Calculated properties

formula; space group; case; functional; result
CuSeF; Pmn21; -; DFT-r2SCAN; states at the Fermi level 0.30 per eV per atom
Ca2Au15Sn2; R-3m; 119Sn Mössbauer spectrum; DFT-r2SCAN; "isomer shift against CaSnO3 or SnO2 (Sn) 2.39 mm/s; quadrupole splitting (Sn) 1.23 mm/s; field gradient Vzz (Sn) -14.8 ×10²¹ V/m²; field gradient's asymmetry (Sn) 0.00"